{"compound": "Mg-Sc-Cu compound MgScCu4", "space_group": "F-43m, cubic", "system": "-2% uniaxial strain along [111]", "method": "HSE", "lowest optical phonon frequency at Γ (imaginary shown as negative) [cm-1]": 106.2}
{"compound": "AuZn2AlTe4", "space_group": "I-42m", "system": "on the lattice of AgZn2AlTe4", "method": "r²SCAN", "avg. NN distance r_NN [Å]": 2.662, "average distance from the Au site to its 4 nearest neighbors [Å]": 2.746}
{"compound": "La-Ag-Zn compound LaAg9Zn3", "space_group": "P-1, triclinic", "system": "neutral interstitial zinc (Zn_i), 26-atom cell, from the pure elements", "method": "MACE-MPA-0 (machine-learned potential)", "formation energy E_f [eV]": 1.05}
{"compound": "Cr-Co-Ir compound CrCoIr2", "space_group": "Pmmn, orthorhombic", "method": "r²SCAN", "total magnetic moment per atom [μB/atom]": 0.17}
{"compound": "Mg2MnN3", "space_group": "Cmc21", "method": "r²SCAN", "AFM–PM transition temperature T_N [K]": 52, "magnetic transition temperature from mean-field theory (MFT) [K]": 313, "paramagnetic Curie temperature θ_p [K]": 305}
{"compound": "CaZn2As2 (0001) covered by niobium diselenide (0001)", "method": "r2SCAN+rVV10 with HSE06 band edges", "remark": "this method failed a lab check: a barrier's change between two metals on one substrate", "electron Schottky barrier [eV]": 1.36, "hole Schottky barrier [eV]": -0.147}
{"compound": "indium chromium fluoride In2CrF5", "space_group": "P-1, triclinic", "method": "r2SCAN+U", "occupation n_2p per F atom": 5.6, "DOS-weighted average of E − E_VBM over occupied F 2p states [eV]": -6.02}
{"compound": "BaCoPdSb2", "space_group": "P4/nmm", "method": "r²SCAN", "occupation n_5p per Ba atom": 6.0, "centroid of the occupied Ba 5p PDOS (E_F = 0) [eV]": -13.50, "occupation n_3d per Co atom": 7.8, "centroid of the occupied Co 3d PDOS (E_F = 0) [eV]": -2.29, "occupation n_4d per Pd atom": 9.4, "centroid of the occupied Pd 4d PDOS (E_F = 0) [eV]": -3.26}
{"compound": "As1 B1 Ga1 P1", "space_group": "R3m, rhombohedral", "system": "-1.2% biaxial strain in the (0001) plane", "method": "optB88-vdW", "average volume per atom [A^3/atom]": 17.4}
{"compound": "lanthanum zinc gallium selenide La3ZnGaSe7", "space_group": "P63, hexagonal", "system": "vacancy on the selenium sublattice (V_Se), site 6c at 0.09 0.57 0.73, in the growth that favours it most", "method": "r2SCAN+rVV10 with HSE06 band edges", "remark": "further charges may be stable", "formation energy at the VBM for charge state +2 [eV]": -0.07, "formation energy at the VBM for charge state +1 [eV]": 0.99, "formation energy at the VBM for charge state 0 [eV]": 1.76}
{"compound": "Ac2Fe2Si2C", "space_group": "C2/m", "method": "r²SCAN", "occupation n_6d per Ac atom": 2.2, "occupation n_5f per Ac atom": 0.4, "centroid of the occupied Ac 5f PDOS (E_F = 0) [eV]": -3.23, "occupation n_3d per Fe atom": 6.7, "centroid of the occupied Fe 3d PDOS (E_F = 0) [eV]": -2.51, "occupation n_3p per Si atom": 3.0}
{"compound": "magnesium aluminate (111) covered by bismuth (0001)", "method": "r2SCAN+rVV10 with HSE06 band edges", "remark": "this method failed a lab check: a barrier's change between two metals on one substrate", "electron Schottky barrier [eV]": 3.59, "hole Schottky barrier [eV]": 3.68}
{"compound": "Zn2InCr3S8", "space_group": "R-3m", "method": "r2SCAN shifted to the HSE06 gap", "n_∞": 2.70, "electronic dielectric constant": 7.28, "refractive index at 589 nm": 2.95, "birefringence in the long-wavelength limit": 0.032, "birefringence (λ = 589 nm)": 0.044, "direct absorption edge (α = 1 μm⁻¹) [eV]": 2.73}
{"compound": "Br1 I6 Nb3 Te1", "space_group": "P3m1, trigonal", "method": "rev-vdW-DF2", "isolated-layer ionization energy IE (work function if metallic) [eV]": 5.21, "net sheet magnetisation of a free-standing layer [μB per nm²]": 0, "calculated difference between the minimum direct gap and the fundamental band gap of the freestanding monolayer [eV]": 0.02, "calculated E_g(monolayer) − E_g(bulk) [eV]": 0.18}
{"compound": "Bi2 C1 La6 N1", "space_group": "Fm-3m, cubic", "method": "r2SCAN+rVV10", "incompressibility [GPa]": 72}
{"compound": "Eu1 Ge2 I6", "space_group": "C2/m, monoclinic", "method": "r2SCAN+rVV10", "absolute difference between majority- and minority-spin VBM energies [eV]": 2.09, "opposite-spin conduction band edge above the CBM [eV]": 0.01}
{"compound": "chalcopyrite ZnSnAs2", "method": "rev-vdW-DF2", "modulus of elasticity in shear (isotropic) [GPa]": 30.6, "polycrystalline Young's modulus E [GPa]": 77.6, "isotropic Poisson ratio ν": 0.267, "c11 [GPa]": 81.6, "c12 [GPa]": 42.4, "c13 [GPa]": 41.8, "experiment": "Young's modulus 97.7 GPa"}
{"compound": "thallium aluminum fluoride TlAlF4", "space_group": "C2/c, monoclinic", "system": "electrons in the conduction band", "method": "r2SCAN + SOC", "thermoelectric power (TEP) at 300 K with doping of 1e+18 per cubic centimetre [uV/K]": -610, "thermoelectric power (TEP) at 300 K with doping of 1e+19 per cubic centimetre [uV/K]": -411, "thermoelectric power (TEP) at 300 K with doping of 1e+20 per cubic centimetre [uV/K]": -216, "thermoelectric power (TEP) at 300 K with doping of 1e+21 per cubic centimetre [uV/K]": -62}
{"compound": "Ta-Nb-Ru compound Ta4NbRu", "space_group": "Cmmm, orthorhombic", "method": "r²SCAN", "mean net atomic charge of Ta from Bader analysis [e]": 0.34, "mean net atomic charge of Nb from Bader analysis [e]": 0.12, "mean net atomic charge of Ru from Bader analysis [e]": -1.48}
{"compound": "Ce-Ni-Sn compound CeNi2Sn2", "space_group": "P4/nmm, tetragonal", "method": "r²SCAN", "d ln M/d ln V": 0.72, "inverse volume compressibility [GPa]": 99.5}
{"compound": "NiAs-type CuSn", "space_group": "P63/mmc", "method": "r²SCAN", "rms displacement of Cu along c at 298 K [Å]": 0.081, "square root of the mean-square displacement (MSD) of Cu along an axis normal to c at 298 K [Å]": 0.110, "rms displacement of Sn along c at 298 K [Å]": 0.097, "square root of the mean-square displacement (MSD) of Sn along an axis normal to c at 298 K [Å]": 0.099}
{"compound": "ordered Ta0.5Nb0.5C", "space_group": "P4/mmm, tetragonal", "method": "PBEsol + SOC", "intrinsic resistivity at 300 K [μΩ-cm]": 17.0}
{"compound": "titanium aluminum antimonide Ti10AlSb5", "space_group": "I422, tetragonal", "method": "r²SCAN", "worst-axis resistivity scaling figure of merit ρ_0 × λ [×10⁻¹⁶ Ω m²]": 32.8, "spin polarisation of the current [%]": 7}
{"compound": "C1 Cl6 Cs1 Gd3", "space_group": "C2/m, monoclinic", "method": "r2SCAN+rVV10", "average volume per atom [A^3/atom]": 26.5}
{"compound": "C5H10Cl3MoO2", "space_group": "P-1, triclinic", "method": "r2SCAN+rVV10", "total magnetic moment per atom [μB/atom]": 0.05}
{"compound": "scandium hafnium carbide ScHf3C4", "space_group": "Pm-3m, cubic", "method": "r²SCAN", "logarithmic moment ω_log of the Eliashberg spectral function at the r2SCAN level [meV]": 39.6, "electron–phonon coupling constant times mean square phonon energy in r2SCAN [meV²]": 638}
{"compound": "strontium yttrium niobium oxide Sr2YNbO6", "space_group": "P21/c, monoclinic", "method": "r²SCAN", "Sr phonon band center [cm-1]": 128, "Y phonon band center [cm-1]": 204, "Nb phonon band center [cm-1]": 250, "O phonon band center [cm-1]": 382}
{"compound": "Ca2YZn4Si4", "space_group": "Immm", "method": "r²SCAN", "worst-axis resistivity scaling figure of merit ρ_0 × λ [×10⁻¹⁶ Ω m²]": 51.7}
{"compound": "Fe1 Ir2 Ni1 Ta2 Zn2", "space_group": "P-4m2, tetragonal", "system": "neutral zinc on the tantalum site (Zn_Ta), 32-atom cell", "method": "GGA-PBEsol", "electronic DOS in a window of about ±0.4 eV centered on the Fermi energy [states/eV per atom]": 0.525, "near-E_F spin polarization [%]": -13.45, "net magnetic moment of the simulation cell (spin only) [μB]": 1.761, "highest spin moment of any atom [μB]": 1.245}
{"compound": "gillespite-type SrCrSi4O10", "method": "SevenNet-0 (machine-learned potential)", "polycrystalline shear modulus in the Voigt-Reuss-Hill approximation [GPa]": 31.80, "polycrystalline Young's modulus (Hill) [GPa]": 84.23, "c11 [GPa]": 163.2, "c12 [GPa]": 72.31, "c13 [GPa]": 50.55, "c33 [GPa]": 89.79}
{"compound": "V4WRh", "space_group": "C2/m", "method": "r²SCAN", "average volume per atom [A^3/atom]": 13.7}
{"compound": "lithium ytterbium aluminum chloride LiYbAlCl6", "space_group": "P-31c, trigonal", "method": "r2SCAN shifted to the HSE06 gap + SOC", "n_∞": 1.77, "electronic dielectric constant": 3.14, "refractive index at 589 nm": 1.83, "birefringence in the long-wavelength limit": 0.007, "birefringence (λ = 589 nm)": 0.013, "Abbe value": 9.5}